rhombohedral MnIn4SnS8 (R3m), (10-11) surface, top layer In, then Sn and, on the other side, top layer In, then 4 S by DFT (r2SCAN) → mean surface excess energy per unit area 0.40 J m-2, average isotropic surface stress (positive = tensile) 0.9 N/m
Na6CdCl8 (Fm-3m), self-trapped electron by DFT (r2SCAN) → E_trap 0.87 eV, depth of the level below the bottom of the conduction band 2.52 eV, lattice distortion energy 1.65 eV
LaCoGa6 (P4/mmm) by DFT (r2SCAN) → G-modulus 43 GPa, elastic modulus (E) 113 GPa
orthorhombic LiGaS2 (Pna21) by DFT (r2SCAN) → Vzz at the Li nucleus 0.032 ×10²¹ V/m², electric field gradient asymmetry η at the lithium nucleus 0.59, magnitude of CQ(Li) 0.031 MHz, maximum lithium nuclear quadrupole resonance (NQR) frequency 0.017 MHz, Vzz at the Ga nucleus -0.52 ×10²¹ V/m², electric field gradient asymmetry η at the gallium nucleus 0.30
YMgCo2Ni2 (Imm2) by DFT (r2SCAN) → logarithmic derivative of the magnetic moment with respect to volume 0.98, incompressibility K 120 GPa
rhombohedral Sn3Ge4 (R-3m), substitutional aluminum on the germanium site (Al_Ge) (site 2 of 4), 1 in 24 by PET-OMAD-S (machine-learned potential) → substitutional energy 0.4 eV
triclinic C14H18N2O4S (P-1) by r2SCAN+rVV10 → Vzz at the S nucleus -1.52 ×10²¹ V/m², electric field gradient asymmetry η at the sulfur nucleus 0.20, magnitude of CQ(S) 2.54 MHz, maximum sulfur nuclear quadrupole resonance (NQR) frequency 1.28 MHz
MgLaCu2Sb2 (P-3m1) by PET-OMat-S (machine-learned potential) → Hill-averaged shear modulus GH 27.70 GPa, Hill-averaged Young's modulus 73.26 GPa, c11 111.9 GPa, c12 59.89 GPa, c13 48.90 GPa, c33 87.20 GPa
trigonal ordered ScIn0.5Ga0.5O3 (P-3m1), -3% uniaxial strain along [0001] by hybrid DFT (HSE06) → theoretical minimum direct energy gap 3.738 eV, strain energy 8.791 meV/atom, uniaxial tensile stress (negative in compression) -7.434 GPa
hexagonal Cs3W2Cl9 (P63/mmc) by r2SCAN+U+rVV10 → stiffness matrix element C11 31.6 GPa, stiffness matrix element C12 11.2 GPa, stiffness matrix element C13 8.1 GPa, stiffness matrix element C33 28.4 GPa, stiffness matrix element C44 7.7 GPa
orthorhombic Ta3MoNi2B4 (Pmm2) by DFT (r2SCAN) → ρ_calc 12.30 g/cm^3, formation energy with respect to competing phases 15 meV/atom, cohesion energy 7.05 eV/atom, N(EF) 0.40 per eV per atom
monoclinic Na3TlPa2Se6 (C2/m) by r2SCAN+rVV10 → net spin moment 0.0 μB/atom
rhombohedral Ge2S3 (R-3), -2% uniaxial strain along [0001] by rVV10 → minimum optical phonon frequency ω_min at the Γ point (imaginary modes negative) 73.40 cm⁻¹
La2Zn3Al (Cm) by HISS → near-Fermi-level density of states (DOS, window half-width ≈ 0.2 eV) 0.519 states/eV per atom
tetragonal ordered Mg0.2Cd0.8Se (I-4), (100) surface, 4.8 Å film by HISS → theoretical minimum direct energy gap 2.883 eV
tetragonal Cu15Zn (P4/mmm) by DFT (r2SCAN) → theoretical band gap Eg 0.0 eV